First-principles data

[r2SCAN] TaNi₄Al₃ (R-3m): width of the photon-energy range with indefinite permittivity = 0.00 eV, chroma in the L*a*b* color space = 1, color coordinate L* = 74, CIELAB red–green component = 1, CIELAB yellow-blue coordinate b* = 0.0, smallest principal plasma frequency ħω_p = 3.70 eV